Computed values

| Compound | Space group | System | observed | Method | Result |
|---|---|---|---|---|---|
| AgAsS$_2$ | P2$_1$/c | - | AgAsS2 (smithite, C2/c): refractive index = 3.27 (at 589 nm, single value for biaxial crystal); AgAsS2 (trechmannite, R-3): size of the birefringence = 0.05 (at 589 nm) | r²SCAN+rVV10 shifted to the HSE06 gap | RI (long-wavelength limit) 2.67; ion-clamped dielectric constant 7.13; real refractive index (589 nm) 2.91; long-wavelength birefringence 0.322; refractive-index anisotropy at 589 nm 0.385; direct absorption edge (α = 1 μm⁻¹) 1.60 eV |
| MnCo$_3$Cu$_2$O$_8$ | P2$_1$3 | - | - | r²SCAN+U | E$_f$ -1.24 eV atom⁻¹ |
| Bi$_2$IrY$_6$ | P$\bar{6}$2m | - | - | r²SCAN+rVV10 | stiffness coefficient c$_{11}$ 97.9 GPa; stiffness coefficient c$_{12}$ 61.7 GPa; stiffness coefficient c$_{13}$ 45.6 GPa; stiffness coefficient c$_{33}$ 104 GPa; stiffness coefficient c$_{44}$ 46.3 GPa |
| ditantalum pentoxide (Ta$_2$O$_5$) | Pmmn | absolute temperature 300 K | - | DFT (r2SCAN) | frequency ω at which the normalized cumulative κ$_L$ of 100 nm grains reaches 50% 115 cm^-1; frequency ω at which the normalized cumulative κ$_L$ of 100 nm grains reaches 90% 330 cm^-1 |